* IrSeI (P3m1): optB86b-vdW D_calc 9.14 g/cm³, signed distance to the hull of all other phases (positive above) 110 meV/atom
* KMoF₄ (Cmcm): GGA-PBE D_calc 3.31 g/cm³, signed distance to the hull of all other phases (positive above) 71 meV/atom, energy of cohesion 4.44 eV atom⁻¹
* calcite-type GaBO3 (R-3c): r²SCAN D_calc 4.98 g/cm³, signed distance to the hull of all other phases (positive above) -28 meV/atom, energy of cohesion 5.85 eV atom⁻¹
* ZrIr2 (I-42d), no spin: r²SCAN D_calc 15.75 g/cm³, energy of cohesion 7.44 eV atom⁻¹, electronic density of states at the Fermi level N(EF) 0.904 per eV per atom